Calculated properties

r²SCAN+U predicts that CaMg30MnO32 in P4/mmm has an effective density of states in the valence band at 300 K of 5.6e+20 cm⁻³, an energy separation to the next valence band of the same spin of 0.08 eV and an energy distance to the opposite-spin VBM of 1.91 eV.
r²SCAN+U predicts that LiInWF6 in C2/c has an effective density of states in the valence band at 300 K of 6.2e+20 cm⁻³, an energy separation to the next valence band of the same spin of 0.00 eV and an energy distance to the opposite-spin VBM of 0.82 eV.
r²SCAN+rVV10 predicts that RbEuI3 in Cmcm has an effective density of states in the valence band at 300 K of 2.8e+21 cm⁻³, an energy separation to the next valence band of the same spin of 0.00 eV and an energy distance to the opposite-spin VBM of 2.68 eV.